AM05 gives GdScO3 (Pnma) a cell volume V (Z = 4) of 247.0 Å³.

PBEsol predicts that KMgCuSe2 (P2/c) has a cell volume V (10 atoms) of 255.1 Å³ and a volume per atom of 25.51 Å³.

PBEsol gives LaCu2As2 (P-3m1) a cell volume V of 97.92 Å³ and a number of atoms in the cell of 5.

PBE gives ScNi2 (Fd-3m) a cell volume V of 330.5 Å³, a number of atoms in the cell of 24 and a volume per atom of 13.77 Å³.

r2SCAN predicts that Ta26C27 (R-3m) has a cell volume V (hexagonal axes) of 1792 Å³ and a number of atoms in the cell of 159.

PBEsol gives LaScO3 (lanthanum scandate) (P21/m) a cell volume V (10 atoms) of 155.8 Å³ and a volume per atom of 15.58 Å³.

PBE gives TlTaCl6 (R-3) a cell volume V (hexagonal axes, 24 atoms) of 813.6 Å³ and a volume per atom of 33.90 Å³.

MACE-MPA-0 (machine-learned potential) gives ZrGe2 (zirconium digermanide) (Fddd) a cell volume V (Z = 8) of 432.6 Å³.

r2SCAN predicts that Ta2TiMo3 (P4/mmm) has a cell volume V (Z = 1) of 98.11 Å³.

r2SCAN gives ordered AgInS0.5TeSe0.5 (C2) a cell volume V of 478.7 Å³ and a number of atoms in the cell of 16.

r2SCAN predicts that TiNbMn2 (Fm-3m) has a cell volume V of 219.0 Å³ and a number of formula units Z of 4.

rev-vdW-DF2 predicts that TiSnSe4 (C2/m) has a cell volume V (12 atoms) of 296.7 Å³ and a volume per atom of 24.72 Å³.

r2SCAN predicts that V (vanadium) (Pmma) has a cell volume V (4 atoms) of 53.52 Å³.

r²SCAN+rVV10 predicts that Ag11Sb5Si6Te22 (C2) has a cell volume V of 2483 Å³ and a number of atoms in the cell of 88.

PBEsol gives ScAuGe (P63mc) a cell volume V (Z = 2) of 109.2 Å³ and a volume per atom of 18.20 Å³.

PBEsol predicts that PbTaSe2 (P-6m2) has a cell volume V of 94.76 Å³, a number of formula units Z of 1 and a volume per atom of 23.69 Å³.